Computed values

r2SCAN meta-GGA predicts that RuZn₃ (I4/mmm) has an energy above hull (E_hull) of 61 meV per atom, an atomisation energy per atom of 2.79 eV atom⁻¹, an electronic density of states at the Fermi level N(EF) of 0.39 per eV per atom, an unrenormalised electronic heat capacity coefficient of 3.72 mJ/(mol K²) and a calculated density of 9.11 g/cm³.

r2SCAN meta-GGA predicts that SrNiP₂ (Cmcm) has an energy above hull (E_hull) of 55 meV per atom, an atomisation energy per atom of 4.16 eV atom⁻¹, an electronic density of states at the Fermi level N(EF) of 0.33 per eV per atom, an unrenormalised electronic heat capacity coefficient of 3.16 mJ/(mol K²) and a calculated density of 4.93 g/cm³.